Sr2CaGe2 (space group P4/mbm) was studied in r2SCAN, where its convex hull distance ΔE_hull equals 96 meV per atom, its energy of cohesion equals 3.32 eV/atom, its electronic DOS g(EF) equals 0.64 per eV per atom, its γ_band equals 7.55 mJ/(mol K²) and its theoretical density equals 3.94 g/cm3. Y₄InC₂Bi (space group #187) was studied in r2SCAN, where its convex hull distance ΔE_hull equals 96 meV per atom, its energy of cohesion equals 5.19 eV/atom, its electronic DOS g(EF) equals 0.25 per eV per atom, its γ_band equals 4.72 mJ/(mol K²), its theoretical density equals 6.38 g/cm3 and its formation enthalpy with spin-orbit coupling equals -0.635 eV/atom. CaSn₂Ge (space group #123) was studied in r2SCAN, where its convex hull distance ΔE_hull equals 144 meV per atom, its energy of cohesion equals 3.39 eV/atom, its electronic DOS g(EF) equals 0.29 per eV per atom, its γ_band equals 2.76 mJ/(mol K²), its theoretical density equals 5.95 g/cm3 and its formation enthalpy with spin-orbit coupling equals -0.270 eV/atom. Within r2SCAN, CuAu₆Zn (space group #123) is found to have a convex hull distance ΔE_hull of 18 meV per atom, an energy of cohesion of 3.31 eV/atom, an electronic DOS g(EF) of 0.29 per eV per atom, a γ_band of 5.44 mJ/(mol K²), a theoretical density of 16.61 g/cm3 and a formation enthalpy with spin-orbit coupling of -0.084 eV/atom.